Calculated properties

Calculations on cubic Pd-Cd-Bi compound PdCdBi [F4̄3m, No. 216] with r2SCAN yield a unit cell volume (Z = 4) of 279.7 Å³.
With PBEsol, we obtain for hexagonal Hf₄C₂AsS [P6̄m2, No. 187] a unit cell volume of 119.8 Å³ and a number of atoms in the cell of 8.
With r2SCAN, we obtain for Zn2GaSbO6 [R3] a unit cell volume (hexagonal axes, Z = 3) of 312.9 Å³ and a volume per atom of 10.43 Å³.
With r2SCAN, we obtain for orthorhombic sodium platinum oxide Na₂PtO₂ [Immm, No. 71] a unit cell volume (10 atoms) of 135.2 Å³.